DFT results

compound & symmetry & method & C$_v$ (r2SCAN, harmonic, T = 298 K) [J/(mol K)] \\
\hline
K2NaSb & P42/mmc & r²SCAN+rVV10, harmonic, at constant volume & 97.6 \\
MgBe5P4 & P2/m & r²SCAN, harmonic, at constant volume & 193 \\
RbNa$_3$Mg$_4$F$_{12}$ & R3 & r²SCAN, harmonic, at constant volume & 426 \\
Sc$_2$Ta$_4$O$_2$Se$_{11}$ & P$\bar{1}$ & r²SCAN+rVV10, harmonic, at constant volume & 437 \\